Simulation summary

formula	symmetry	system	method	remark	result
WMo2S4Te2	Cm	freestanding sheet, 2 ML	HSE06+D3	-	energy of cleavage 0.37 J/m2
RhCu3H	P3m1	-	r²SCAN	-	E_form 0.04 eV atom⁻¹
Na3Sc2PuSe6	C2/m	-	r²SCAN	-	local magnetic moment on Pu 4.79 Bohr magnetons
cubic ZnS(110)/tetragonal MgH2(100) interface	-	-	r2SCAN+rVV10 with HSE06 band edges	-	valence-band offset (ZnS minus MgH2) 1.32 eV; conduction-band offset (ZnS minus MgH2) -0.156 eV
Si	Ia-3	[001], [110] shear strain component = +3.6%	SCC-DFTB (tight binding)	-	total energy per atom referenced to zero strain 3.800 meV/atom; shearing stress 1.847 GPa
BaNi2Sn2O7	I4/mmm	-	HSE06	not the ground state	lowest optical phonon frequency at Γ (imaginary shown as negative) 103.1 cm^-1
ordered GaSb0.25As0.75	P-43m	-	r2SCAN+rVV10	-	elastic shear modulus 43 GPa; Young's modulus (Y) 107 GPa
beta-Si3N4	P63/m	Si on N's site next to interstitial O	HSE06	Si_N–O_i(+3) can rearrange into a lower defect; the host may rearrange around Si_N–O_i(+3); Si_N–O_i can rearrange into a lower defect	metastable charge-state transition level (+3/+2) referenced to the VBM 1.24 eV; metastable charge-state transition level (+3/+2) under the CBM 4.53 eV
Y2Ni3AuGe4	P-4m2	-	r²SCAN	-	reflectance at a wavelength of 450 nm 45 %; reflectance at a wavelength of 550 nm 44 %; reflectance at a wavelength of 633 nm 50 %; reflectance at a wavelength of 650 nm 52 %
RbBaGaTe3	Cmcm	-	r2SCAN+rVV10	-	4p-projected electron count per Ga site in the occupied bands 1.9; 5s-projected electron count per Te site in the occupied bands 1.8; mean energy of the filled tellurium 5s states measured from the valence band edge -10.19 eV; 5p-projected electron count per Te site in the occupied bands 4.8; mean energy of the filled tellurium 5p states measured from the valence band edge -1.52 eV
Ba3LaY2Te6	C2/m	-	r2SCAN+rVV10	-	mean Bader basin volume V_Bader of Ba 29.2 Å^3; mean Bader basin volume V_Bader of La 24.9 Å^3; mean Bader basin volume V_Bader of Y 17.8 Å^3; mean Bader basin volume V_Bader of Te 46.8 Å^3
Na2NpGeO6	P42/m	-	r²SCAN	-	magnetization 0.084 T
MgAl2Te4	R-3m	-	r2SCAN+rVV10	-	ΔE_hull 32 meV/atom; E_coh per atom 3.42 eV atom⁻¹; mass density 4.51 g cm⁻³; formation energy per atom including spin-orbit coupling -0.646 eV atom⁻¹
ErPdZn	P-62m	-	r²SCAN	-	elastic shear modulus 25.8 GPa; Young's modulus (Y) 71.3 GPa; Poisson's coefficient ν 0.38; mass density 9.93 g cm⁻³; modulus of hydrostatic compression 101 GPa; A^U 0.36
ScP3O9	Cc	-	r²SCAN	-	minimum P–O interatomic distance 1.48 angstrom; minimum Sc–O interatomic distance 2.06 angstrom
ordered CuIn0.5Al0.5S2	I-42m	-	PET-OMAD-S (machine-learned potential)	-	compression modulus 80 GPa